First-principles data

- C<sub>6</sub>H<sub>8</sub>B<sub>2</sub>Te<sub>4</sub> in P-1, no. 2: DD-PBE0 calculated direct gap E<sub>g</sub>,dir 3.104 eV
- face-centered cubic Al (111) on top of cubic CsBr (110): r2SCAN+rVV10 d<sub>min</sub> (film–substrate) 3.35 Å, interface dipole Δ 0.751 eV
- Ac<sub>6</sub>IrO<sub>12</sub> in R-3, no. 148: DFT (r2SCAN) net spin moment 0.00 μ_B/atom
- NiSb<sub>3</sub>Zr<sub>5</sub> (0001) in P6<sub>3</sub>/mcm, no. 193, terminated by a half-occupied layer of Zr<sub>2</sub>Ni over Zr<sub>3</sub>Sb<sub>3</sub>: DFT (r2SCAN) E<sub>surf</sub> 1.42 J/m^2